Computed values

Sc2MgZnGa2 [#187] was studied in r²SCAN, where its theoretical energy gap equals 0.0 eV. Within the study of doping limits (r²SCAN+rVV10, against HSE06's band edges), Li2LuYTe4 [P2/m] is found to have an n-type doping limit below the conduction band minimum of -0.60 eV. Within DFT-LDA, a sheet of Cd2SeTe is found to have a density of electronic states g(E) within roughly 0.2 eV on either side of the Fermi level of 0.242 states/eV per atom. Ba2Mg4Ni2ZnCd [P4mm] was studied in HSE, where its E_form equals -0.1 eV atom⁻¹. YMn2B2 [#139] was studied in r²SCAN, where its shortest B–B distance equals 1.87 angstrom, its nearest-neighbour Mn–B distance equals 2.31 angstrom and its nearest-neighbour Y–B distance equals 2.73 angstrom. Within r²SCAN, AlGaF6 [#148] is found to have a lowest zone-center optical phonon frequency (negative if imaginary) of 138.0 cm^-1, a one-third of the trace of the high-frequency dielectric tensor of 2.068, a long-wavelength refractive index n∞ averaged over polarisation directions of 1.438 and a double refraction (ne − no) of 0.004. Within HSE, AgSCl [#8] is found to have a theoretical energy gap of 0.6 eV. NiRu3Rh2 [#2] was studied in r²SCAN, where its density of states at the Fermi level equals 1.10 per eV per atom. C16H16ClMnN2O3 [#4] was studied in r²SCAN+rVV10, where its Weiss temperature θW equals -4.3 K. Within r²SCAN+rVV10, Tl3Ce2PuS6 [#12] is found to have a magnetic moment on the cerium atom of 1.00 μB and a magnetic moment on the plutonium atom of 4.72 μB. SbBS [#166] was studied in r²SCAN+rVV10, where its E_form equals 0.4 eV atom⁻¹. Rb4LiI5 [#166] was studied in r²SCAN+rVV10, where its average Bader volume of Rb equals 30.1 Å3, its average Bader volume of Li equals 5.1 Å3 and its average Bader volume of I equals 61.8 Å3.